tetragonal Fe$_4$Pd$_5$Cu (P4/mmm, #123) by r2SCAN meta-GGA → free-carrier plasma frequency 6.38 eV, rms band velocity at the Fermi level 5.76 ×10⁵ m/s, λ × ρ$_0$ 8.66 ×10⁻¹⁶ Ω m², lowest Drude plasma frequency 6.12 eV, Drude plasma energy (maximum over directions) 6.50 eV, resistivity × MFP along the best axis 7.44 ×10⁻¹⁶ Ω m²
orthorhombic Y$_2$RhGe$_3$ (Pmm2, #25) by r2SCAN meta-GGA → free-carrier plasma frequency 3.55 eV, rms band velocity at the Fermi level 4.60 ×10⁵ m/s, λ × ρ$_0$ 20.1 ×10⁻¹⁶ Ω m², lowest Drude plasma frequency 2.84 eV, Drude plasma energy (maximum over directions) 4.06 eV, resistivity × MFP along the best axis 16.6 ×10⁻¹⁶ Ω m²
orthorhombic La$_2$CuAg$_2$ (Amm2, #38) by r2SCAN meta-GGA → free-carrier plasma frequency 3.83 eV, rms band velocity at the Fermi level 4.68 ×10⁵ m/s, λ × ρ$_0$ 16.3 ×10⁻¹⁶ Ω m², lowest Drude plasma frequency 3.60 eV, Drude plasma energy (maximum over directions) 3.98 eV, resistivity × MFP along the best axis 15.1 ×10⁻¹⁶ Ω m²
tetragonal Mg$_2$NiAg (P4/mmm, #123) by r2SCAN meta-GGA → free-carrier plasma frequency 6.45 eV, rms band velocity at the Fermi level 8.66 ×10⁵ m/s, λ × ρ$_0$ 11.0 ×10⁻¹⁶ Ω m², lowest Drude plasma frequency 6.35 eV, Drude plasma energy (maximum over directions) 6.64 eV, resistivity × MFP along the best axis 11.0 ×10⁻¹⁶ Ω m²
orthorhombic RbAg$_4$Br$_7$ (Immm, #71) by r2SCAN+rVV10 → free-carrier plasma frequency 2.47 eV, rms band velocity at the Fermi level 4.01 ×10⁵ m/s, λ × ρ$_0$ 33.9 ×10⁻¹⁶ Ω m², lowest Drude plasma frequency 0.31 eV, Drude plasma energy (maximum over directions) 3.06 eV, resistivity × MFP along the best axis 22.4 ×10⁻¹⁶ Ω m²
Sr2Ca5Ni2 (Cmce) by r2SCAN meta-GGA → free-carrier plasma frequency 1.39 eV, rms band velocity at the Fermi level 2.04 ×10⁵ m/s, λ × ρ$_0$ 57.3 ×10⁻¹⁶ Ω m², lowest Drude plasma frequency 1.08 eV, Drude plasma energy (maximum over directions) 1.56 eV, resistivity × MFP along the best axis 48.3 ×10⁻¹⁶ Ω m²
CaEu2AsBr3 (P4/mmm) by r2SCAN+rVV10 → free-carrier plasma frequency 0.39 eV, rms band velocity at the Fermi level 2.08 ×10⁵ m/s, λ × ρ$_0$ 835 ×10⁻¹⁶ Ω m², lowest Drude plasma frequency 0.17 eV, Drude plasma energy (maximum over directions) 0.46 eV, resistivity × MFP along the best axis 637 ×10⁻¹⁶ Ω m²
tetragonal Ba$_2$RhPtN (P4/mmm, #123) by r2SCAN+rVV10 → free-carrier plasma frequency 0.48 eV, rms band velocity at the Fermi level 3.01 ×10⁵ m/s, λ × ρ$_0$ 790 ×10⁻¹⁶ Ω m², lowest Drude plasma frequency 0.28 eV, Drude plasma energy (maximum over directions) 0.72 eV, resistivity × MFP along the best axis 332 ×10⁻¹⁶ Ω m²
monoclinic Sr$_3$Au$_4$Al$_2$ (C2/m, #12) by r2SCAN meta-GGA → free-carrier plasma frequency 3.30 eV, rms band velocity at the Fermi level 4.25 ×10⁵ m/s, λ × ρ$_0$ 22.2 ×10⁻¹⁶ Ω m², lowest Drude plasma frequency 2.55 eV, Drude plasma energy (maximum over directions) 4.07 eV, resistivity × MFP along the best axis 15.1 ×10⁻¹⁶ Ω m²
hexagonal TiIrGa (P$\bar{6}$2m, #189) by r2SCAN meta-GGA → free-carrier plasma frequency 1.38 eV, rms band velocity at the Fermi level 2.90 ×10⁵ m/s, λ × ρ$_0$ 78.4 ×10⁻¹⁶ Ω m², lowest Drude plasma frequency 1.06 eV, Drude plasma energy (maximum over directions) 1.51 eV, resistivity × MFP along the best axis 67.6 ×10⁻¹⁶ Ω m²
tetragonal ScCoIrB$_2$ (I$\bar{4}$m2, #119) by r2SCAN meta-GGA → free-carrier plasma frequency 5.17 eV, rms band velocity at the Fermi level 5.66 ×10⁵ m/s, λ × ρ$_0$ 10.9 ×10⁻¹⁶ Ω m², lowest Drude plasma frequency 4.50 eV, Drude plasma energy (maximum over directions) 6.29 eV, resistivity × MFP along the best axis 7.72 ×10⁻¹⁶ Ω m²
Sc3ZrSn2 (P-4m2) by r2SCAN meta-GGA → free-carrier plasma frequency 1.35 eV, rms band velocity at the Fermi level 2.46 ×10⁵ m/s, λ × ρ$_0$ 69.4 ×10⁻¹⁶ Ω m², lowest Drude plasma frequency 1.28 eV, Drude plasma energy (maximum over directions) 1.39 eV, resistivity × MFP along the best axis 65.4 ×10⁻¹⁶ Ω m²
orthorhombic Ag$_2$AlGeTe$_4$ (Pmn2$_1$, #31) by r2SCAN+rVV10 → free-carrier plasma frequency 2.27 eV, rms band velocity at the Fermi level 5.49 ×10⁵ m/s, λ × ρ$_0$ 52.5 ×10⁻¹⁶ Ω m², lowest Drude plasma frequency 0.29 eV, Drude plasma energy (maximum over directions) 3.84 eV, resistivity × MFP along the best axis 18.3 ×10⁻¹⁶ Ω m²
hexagonal Y$_3$NiGa$_3$Ge$_2$ (P$\bar{6}$2m, #189) by r2SCAN meta-GGA → free-carrier plasma frequency 3.37 eV, rms band velocity at the Fermi level 4.37 ×10⁵ m/s, λ × ρ$_0$ 20.6 ×10⁻¹⁶ Ω m², lowest Drude plasma frequency 3.37 eV, Drude plasma energy (maximum over directions) 3.39 eV, resistivity × MFP along the best axis 19.5 ×10⁻¹⁶ Ω m²
orthorhombic Sc$_3$HfIr$_2$ (Pmc2$_1$, #26) by r2SCAN meta-GGA → free-carrier plasma frequency 2.14 eV, rms band velocity at the Fermi level 1.93 ×10⁵ m/s, λ × ρ$_0$ 22.4 ×10⁻¹⁶ Ω m², lowest Drude plasma frequency 1.76 eV, Drude plasma energy (maximum over directions) 2.53 eV, resistivity × MFP along the best axis 16.3 ×10⁻¹⁶ Ω m²
cubic MgNi$_4$In (F$\bar{4}$3m, #216) by r2SCAN meta-GGA → free-carrier plasma frequency 4.50 eV, rms band velocity at the Fermi level 3.50 ×10⁵ m/s, λ × ρ$_0$ 8.91 ×10⁻¹⁶ Ω m²
monoclinic NiIr$_5$ (Cm, #8) by r2SCAN meta-GGA → free-carrier plasma frequency 4.32 eV, rms band velocity at the Fermi level 2.97 ×10⁵ m/s, λ × ρ$_0$ 8.96 ×10⁻¹⁶ Ω m², lowest Drude plasma frequency 3.17 eV, Drude plasma energy (maximum over directions) 5.87 eV, resistivity × MFP along the best axis 5.62 ×10⁻¹⁶ Ω m²
rhombohedral Zn$_3$Ga$_2$ (R$\bar{3}$m, #166) by r2SCAN meta-GGA → free-carrier plasma frequency 10.10 eV, rms band velocity at the Fermi level 15.4 ×10⁵ m/s, λ × ρ$_0$ 7.77 ×10⁻¹⁶ Ω m², lowest Drude plasma frequency 9.46 eV, Drude plasma energy (maximum over directions) 10.40 eV, resistivity × MFP along the best axis 7.31 ×10⁻¹⁶ Ω m²
rhombohedral Y$_2$Zn$_{12}$Ga$_5$ (R$\bar{3}$m, #166) by r2SCAN meta-GGA → free-carrier plasma frequency 4.24 eV, rms band velocity at the Fermi level 6.78 ×10⁵ m/s, λ × ρ$_0$ 19.8 ×10⁻¹⁶ Ω m², lowest Drude plasma frequency 3.51 eV, Drude plasma energy (maximum over directions) 4.56 eV, resistivity × MFP along the best axis 17.1 ×10⁻¹⁶ Ω m²